Simulation summary

Within PET-MAD-S 1.6 (machine-learned potential), HgCdPbSeTe2 (Cm) is found to have a unit-cell volume of 813.2 Å³, a number of atoms in the cell of 24 and a volume per atom of 33.88 Å³.
Within DFT-r2SCAN, RuZr2 (I4/mmm) is found to have a cell volume V (6 atoms) of 114.4 Å³.
Within PET-OMAD-S (machine-learned potential), AlB2-type LuB2 is found to have a cell volume V (Z = 1) of 32.77 Å³.
Within EAM (force field), Al4Co3Ni (Cmmm) is found to have a unit cell volume of 210.1 Å³ and a number of atoms in the cell of 16.